strontium calcium boride (SrCaB₁₂) (No. 123) | r²SCAN | 4d-projected local density of states at the Fermi level per eV per strontium atom: 0.020 | 3d-projected local density of states at the Fermi level per eV per calcium atom: 0.019 | 2p-projected local density of states at the Fermi level per eV per boron atom: 0.010